NaLi$_2$NpI$_6$ (R3, no. 146) by r²SCAN+rVV10 => net magnetic moment 0.4 μB per atom